Compound, Symmetry, Theory, Result
orthorhombic MnIrBi₃, No. 65, TM, N(E) within ~0.2 eV of EF 0.434 states/eV per atom; spin polarization around the Fermi energy 17.27 %; highest spin magnetic moment among all atomic sites 3.999 Bohr magnetons
monoclinic Au₂P₂S₆, No. 12, HSE06, computed electronic band gap 0.00 eV